Computed values

| Formula | Symmetry | System | Method | Remark | Result |
|---|---|---|---|---|---|
| Al₃GaN₄ | Cm | substitutional magnesium impurity at the aluminum site (Mg_Al), site 2a at 0.75 0 0.08, in the growth that favours it most | r2SCAN with HSE06 band edges | further charges may be stable | defect formation energy at the valence band maximum (q = 0) 2.13 eV; defect formation energy at the valence band maximum (q = -1) 2.99 eV |
| PKU-5 (Al4B6O15) | - | Ho on Al's site, site 9b at 0.02 0.77 0.06, in the growth that favours it most | r2SCAN with HSE06 band edges | - | defect formation energy at the valence band maximum (q = +1) 1.64 eV; defect formation energy at the valence band maximum (q = 0) 2.87 eV; defect formation energy at the valence band maximum (q = -1) 10.02 eV; defect formation energy at the valence band maximum (q = -2) 15.95 eV; defect formation energy at the valence band maximum (q = -3) 23.53 eV; defect formation energy at the valence band maximum (q = -4) 30.68 eV |
| Mo₂ZnO₇ | P2₁ | substitutional chlorine impurity at the oxygen site (Cl_O), site 2a at 0.25 0.79 0.41, in the growth that favours it most | r2SCAN with HSE06 band edges | - | defect formation energy at the valence band maximum (q = +1) -1.39 eV; defect formation energy at the valence band maximum (q = 0) 1.97 eV; defect formation energy at the valence band maximum (q = -1) 6.47 eV |
| BeCd₃S₄ | P-43m | substitutional nickel impurity at the cadmium site (Ni_Cd), in the growth that favours it most | r2SCAN with HSE06 band edges | - | defect formation energy at the valence band maximum (q = +1) -0.04 eV; defect formation energy at the valence band maximum (q = 0) 0.44 eV; defect formation energy at the valence band maximum (q = -1) 2.76 eV |